DFT results

| Crystal | Space group | System | Theory | Remark | Result |
|---|---|---|---|---|---|
| rock-salt BaS | - | Sr on the Ba site, growth conditions giving the lowest defect formation energy | r²SCAN+rVV10 with HSE06 band edges | - | formation energy in the +2 charge state with the Fermi level at the valence band maximum 0.22 eV; formation energy in the 0 charge state with the Fermi level at the valence band maximum 0.04 eV |
| Bi2WO6 | Pca21 | interstitial Bi, in the growth that favours it most | r²SCAN with HSE06 band edges | further charges may be stable | formation energy in the +5 charge state with the Fermi level at the valence band maximum -5.01 eV; formation energy in the +4 charge state with the Fermi level at the valence band maximum -3.66 eV; formation energy in the +3 charge state with the Fermi level at the valence band maximum -2.58 eV; formation energy in the +1 charge state with the Fermi level at the valence band maximum 2.66 eV |
| CaFe2O4-type SrY2O4 | - | H interstitial defect, growth conditions giving the lowest defect formation energy | r²SCAN with HSE06 band edges | - | formation energy in the +1 charge state with the Fermi level at the valence band maximum -1.81 eV; formation energy in the -1 charge state with the Fermi level at the valence band maximum 5.18 eV |
| rhombohedral MgAl2TiO6 | No. 146 | vacancy on the O sublattice, 9b site (0.06, 0.7, 0.28), under growth conditions most favorable to the defect | r²SCAN with HSE06 band edges | further charges may be stable | formation energy in the +2 charge state with the Fermi level at the valence band maximum -4.62 eV; formation energy in the +1 charge state with the Fermi level at the valence band maximum -1.19 eV; formation energy in the 0 charge state with the Fermi level at the valence band maximum 2.82 eV |
| P2N6H10S | P21/c | N vacancy, site 4e at 0.17 0.62 0.68, in equilibrium with the phases into which the crystal would decompose | r²SCAN+rVV10 with HSE06 band edges | further charges may be stable | formation energy in the +1 charge state with the Fermi level at the valence band maximum -0.50 eV; formation energy in the 0 charge state with the Fermi level at the valence band maximum 1.82 eV; formation energy in the -1 charge state with the Fermi level at the valence band maximum 4.91 eV |
| orthorhombic CuNbS3 | No. 62 | F on the S site, 4c site (0.42, 0.25, 0.67), most favorable growth conditions for this defect | r²SCAN with HSE06 band edges | further charges may be stable | formation energy in the +1 charge state with the Fermi level at the valence band maximum 0.40 eV |
| triclinic Na2Ba2UO2S4 | No. 2 | Mg on the Na site, growth conditions giving the lowest defect formation energy | r²SCAN with HSE06 band edges | further charges may be stable | formation energy in the +1 charge state with the Fermi level at the valence band maximum -0.62 eV; formation energy in the 0 charge state with the Fermi level at the valence band maximum 1.09 eV |
| CsK2Sb | Fm-3m | Ba on Cs's site, in the growth that favours it most | r²SCAN+rVV10 with HSE06 band edges | further charges may be stable | formation energy in the +1 charge state with the Fermi level at the valence band maximum -0.10 eV |
| marcasite RuP2 | - | Si on the P site, growth conditions giving the lowest defect formation energy | r²SCAN with HSE06 band edges | further charges may be stable | formation energy in the -1 charge state with the Fermi level at the valence band maximum 1.52 eV |
| CaAl2Si2-type BaMg2As2 | P-3m1 | interstitial As, in the growth that favours it most | r²SCAN+rVV10 with HSE06 band edges | further charges may be stable | formation energy in the -3 charge state with the Fermi level at the valence band maximum 7.10 eV |
| tetragonal Ag2BeSiSe4 | No. 82 | Si-on-Se antisite, growth conditions giving the lowest defect formation energy | r²SCAN with HSE06 band edges | further charges may be stable | formation energy in the +2 charge state with the Fermi level at the valence band maximum 3.10 eV; formation energy in the 0 charge state with the Fermi level at the valence band maximum 2.92 eV; formation energy in the -1 charge state with the Fermi level at the valence band maximum 4.23 eV; formation energy in the -2 charge state with the Fermi level at the valence band maximum 6.65 eV |
| tetragonal InAlN2 | No. 122 | vacancy on the N sublattice, μ_i fixed by the host's decomposition phases | r²SCAN with HSE06 band edges | further charges may be stable | formation energy in the +3 charge state with the Fermi level at the valence band maximum -0.54 eV; formation energy in the +2 charge state with the Fermi level at the valence band maximum -0.13 eV; formation energy in the +1 charge state with the Fermi level at the valence band maximum 0.46 eV; formation energy in the 0 charge state with the Fermi level at the valence band maximum 2.97 eV |